* TbCoGa5 (P4/mmm): DFT-r2SCAN plasma energy 4.82 eV, root-mean-square Fermi velocity 7.70 ×10⁵ m/s, λ × ρ0 16.7 ×10⁻¹⁶ Ω m², minimum plasma energy ħω_p 3.62 eV, max. plasma freq. 5.32 eV, ρ × λ (best axis) 13.8 ×10⁻¹⁶ Ω m²
* BaAuSnTe3 (P21/m): r²SCAN+rVV10 plasma energy 1.87 eV, root-mean-square Fermi velocity 3.64 ×10⁵ m/s, λ × ρ0 56.2 ×10⁻¹⁶ Ω m², minimum plasma energy ħω_p 1.19 eV, max. plasma freq. 2.67 eV, ρ × λ (best axis) 31.2 ×10⁻¹⁶ Ω m²
* Mg2Rh5ZnAs2 (P4/mbm): DFT-r2SCAN plasma energy 3.51 eV, root-mean-square Fermi velocity 4.96 ×10⁵ m/s, λ × ρ0 21.1 ×10⁻¹⁶ Ω m², minimum plasma energy ħω_p 2.33 eV, max. plasma freq. 5.11 eV, ρ × λ (best axis) 10.4 ×10⁻¹⁶ Ω m²
* Hf2RhGa3 (Cm): DFT-r2SCAN plasma energy 3.53 eV, root-mean-square Fermi velocity 4.28 ×10⁵ m/s, λ × ρ0 18.0 ×10⁻¹⁶ Ω m², minimum plasma energy ħω_p 3.15 eV, max. plasma freq. 4.11 eV, ρ × λ (best axis) 13.9 ×10⁻¹⁶ Ω m²
* HoFe6Sn6 (Immm): DFT-r2SCAN plasma energy 1.80 eV, root-mean-square Fermi velocity 2.37 ×10⁵ m/s, λ × ρ0 39.1 ×10⁻¹⁶ Ω m², minimum plasma energy ħω_p 1.57 eV, max. plasma freq. 1.99 eV, ρ × λ (best axis) 33.8 ×10⁻¹⁶ Ω m²
* Rh2Zn4GeSi (P-6m2): DFT-r2SCAN plasma energy 5.76 eV, root-mean-square Fermi velocity 10.5 ×10⁵ m/s, λ × ρ0 16.0 ×10⁻¹⁶ Ω m², minimum plasma energy ħω_p 2.31 eV, max. plasma freq. 6.87 eV, ρ × λ (best axis) 11.4 ×10⁻¹⁶ Ω m²
* Co3Ni (P21/m): DFT-r2SCAN plasma energy 6.24 eV, root-mean-square Fermi velocity 5.07 ×10⁵ m/s, λ × ρ0 8.78 ×10⁻¹⁶ Ω m², minimum plasma energy ħω_p 6.11 eV, max. plasma freq. 6.34 eV, ρ × λ (best axis) 7.54 ×10⁻¹⁶ Ω m²
* CaScGa2 (P4/mmm): DFT-r2SCAN plasma energy 4.61 eV, root-mean-square Fermi velocity 6.03 ×10⁵ m/s, λ × ρ0 15.1 ×10⁻¹⁶ Ω m², minimum plasma energy ħω_p 4.10 eV, max. plasma freq. 4.84 eV, ρ × λ (best axis) 14.2 ×10⁻¹⁶ Ω m²
* Y4Fe2Ga5 (P2/m): DFT-r2SCAN plasma energy 2.19 eV, root-mean-square Fermi velocity 2.66 ×10⁵ m/s, λ × ρ0 29.8 ×10⁻¹⁶ Ω m², minimum plasma energy ħω_p 1.57 eV, max. plasma freq. 2.45 eV, ρ × λ (best axis) 22.8 ×10⁻¹⁶ Ω m²
* CaNiIrGa2 (I-4m2): DFT-r2SCAN plasma energy 4.53 eV, root-mean-square Fermi velocity 5.70 ×10⁵ m/s, λ × ρ0 13.9 ×10⁻¹⁶ Ω m², minimum plasma energy ħω_p 4.29 eV, max. plasma freq. 4.98 eV, ρ × λ (best axis) 12.2 ×10⁻¹⁶ Ω m²
* Ba4InGe3 (Pmm2): DFT-r2SCAN plasma energy 1.84 eV, root-mean-square Fermi velocity 3.54 ×10⁵ m/s, λ × ρ0 61.4 ×10⁻¹⁶ Ω m², minimum plasma energy ħω_p 0.48 eV, max. plasma freq. 2.42 eV, ρ × λ (best axis) 39.6 ×10⁻¹⁶ Ω m²
* AgSn5 (Cmmm): DFT-r2SCAN plasma energy 7.84 eV, root-mean-square Fermi velocity 11.4 ×10⁵ m/s, λ × ρ0 9.59 ×10⁻¹⁶ Ω m², minimum plasma energy ħω_p 6.75 eV, max. plasma freq. 9.20 eV, ρ × λ (best axis) 7.23 ×10⁻¹⁶ Ω m²
* Sc2Ta4C3P3 (C2/c): DFT-r2SCAN plasma energy 3.17 eV, root-mean-square Fermi velocity 4.53 ×10⁵ m/s, λ × ρ0 22.9 ×10⁻¹⁶ Ω m², minimum plasma energy ħω_p 2.31 eV, max. plasma freq. 3.57 eV, ρ × λ (best axis) 18.1 ×10⁻¹⁶ Ω m²
* Ni3GaGe3 (R-3): DFT-r2SCAN plasma energy 4.15 eV, root-mean-square Fermi velocity 6.31 ×10⁵ m/s, λ × ρ0 19.0 ×10⁻¹⁶ Ω m², minimum plasma energy ħω_p 3.78 eV, max. plasma freq. 4.79 eV, ρ × λ (best axis) 14.0 ×10⁻¹⁶ Ω m²
* CaRh2GaSn (P4/nmm): DFT-r2SCAN plasma energy 3.80 eV, root-mean-square Fermi velocity 4.81 ×10⁵ m/s, λ × ρ0 17.2 ×10⁻¹⁶ Ω m², minimum plasma energy ħω_p 3.23 eV, max. plasma freq. 4.06 eV, ρ × λ (best axis) 15.2 ×10⁻¹⁶ Ω m²
* NiCu5Zn6 (Immm): DFT-r2SCAN plasma energy 7.91 eV, root-mean-square Fermi velocity 10.3 ×10⁵ m/s, λ × ρ0 8.33 ×10⁻¹⁶ Ω m², minimum plasma energy ħω_p 7.41 eV, max. plasma freq. 8.19 eV, ρ × λ (best axis) 7.78 ×10⁻¹⁶ Ω m²